Simulation summary

Au2InBi [Pmmn, #59]
functional: r²SCAN
volume of the conventional unit cell: 192.3 Å³
number of atoms in the cell: 8
volume per atom: 24.04 Å³